## monoclinic InVO4 in C2/m
HSE06 results
conventional cell volume (48 atoms): 661.0 Å³